Q: What does r2SCAN with HSE06 band edges give for the 3C-SiC(110)–Ir interface (remark: this method failed its lab check)?
A: The Schottky barrier Φ<sub>n</sub> is 0.95 eV and the Schottky barrier Φ<sub>p</sub> is 1.27 eV.
Measurements on Ir on SiC (4H) find a Schottky barrier for electrons of 1.35 eV (film, n-type epilayer, C-V).